At the GGA-PBEsol level, Ba2CaSn3O9 (Cmmm) shows a unit cell volume (Z = 2) of 409.6 Å³.